Simulation summary

C<sub>14</sub>H<sub>9</sub>IN<sub>4</sub>O<sub>2</sub> [P2<sub>1</sub>, monoclinic] | DFT-HSE06 | calculated bandgap energy 2.64 eV
potassium iron sulfide (KFe<sub>2</sub>S<sub>3</sub>) [Cmcm, orthorhombic] | r²SCAN+rVV10 | calculated bandgap energy 1.29 eV
gold antimonide (Au<sub>8</sub>Sb) [I4/mmm, tetragonal] | rVV10 | calculated bandgap energy 0.00 eV
YScCu2O2Se2 [P4mm] | RS-DDH | calculated bandgap energy 2.03 eV
Cs2 Mg1 Pb1 S3 Se1 [Cm, monoclinic] | DD-RSH-CAM | calculated bandgap energy 3.16 eV
Fe<sub>4</sub>Pd<sub>3</sub>Pt intermetallic [C222, orthorhombic] | DFT-r2SCAN | calculated bandgap energy 0.00 eV
lithium manganese chromium oxide (Li<sub>2</sub>MnCrO<sub>4</sub>) [C2/c, monoclinic] | DFT-HSE06 | calculated bandgap energy 3.20 eV
barium copper tin germanide (BaCu<sub>2</sub>SnGe) [I4mm, tetragonal], -1.2% isotropic strain within the (001) plane | DFT-PBEsol | calculated bandgap energy 0.00 eV
Cu2ZnCl4 [I-42m] | DFT-HSE06 | calculated bandgap energy 3.18 eV
Ni<sub>8</sub>Rh<sub>2</sub>Sn intermetallic [C2/m, monoclinic] | DFT-HSE06 | calculated bandgap energy 0.00 eV
LaMg2AgAu4 [R-3m] | DFT-r2SCAN | calculated bandgap energy 0.00 eV
C1 N2 O1 Y4 [R-3m, rhombohedral] | DFT-r2SCAN | calculated bandgap energy 0.00 eV